Compound  Symmetry  Method  Remark  Total magnetic moment [μB per formula unit]
LaY₂Co₄Sn₂  C2/m  r²SCAN  another spin order may be lower  4.08